First-principles data

At the MVS level, Tl4CdHgSi2Se8 (P-42m, No. 111) shows an onset of the high-absorption region (α ≥ 10/μm) of 2.528 eV, a reflectance (589 nm) of 27.34 %, a n(589 nm) of 3.190, a n(193 nm) of 1.809 and an Im(ñ) at 193 nm of 1.870.
According to r²SCAN, a Ge2ON2(100) slab (Cmc2_1, No. 36) (terminated by half a layer of O, with Ge beneath, from the bulk band edges) has a surface electron affinity χ of 6.5 eV.
At the r²SCAN+rVV10 level, Tl2SbCl5 (C2, No. 5) shows a Vzz(Tl) of -2.86 ×10²¹ V/m², a (Vxx − Vyy)/Vzz at the Tl site of 0.33, a Vzz(Sb) of -8.75 ×10²¹ V/m², a (Vxx − Vyy)/Vzz at the Sb site of 0.23, a size of the Sb NMR quadrupolar coupling CQ of 115 MHz and a Sb NQR frequency ν_NQR (highest line) of 34.1 MHz.
According to r²SCAN+rVV10, BaAg2SnTe3Se (P1, No. 1) has a Vzz(Se) of 27.4 ×10²¹ V/m² and a (Vxx − Vyy)/Vzz at the Se site of 0.59.
According to r²SCAN, KLi3Np2S6 (C2/m, No. 12) has an average Bader volume of K of 21.6 Å³, an average Bader volume of Li of 4.2 Å³, an average Bader volume of Np of 19.3 Å³ and an average Bader volume of S of 35.3 Å³.
According to r²SCAN+U, AgNiF5 (C2/c, No. 15) has an average Bader charge of Ag of 1.52 e, an average Bader charge of Ni of 1.59 e and an average Bader charge of F of -0.62 e.
At the r²SCAN+rVV10 with HSE06 band edges level, the point defect Mg_Hg in MgHgSe2 (P-4m2, No. 115) (in the growth regime where the defect forms most readily) shows a defect formation energy with EF halfway between the VBM and CBM of -0.05 eV.
At the HSE06 level, tetragonal BaO2 (I4/mmm) (-1.5% biaxial strain in the (110) plane) shows a computed band gap of 3.8 eV.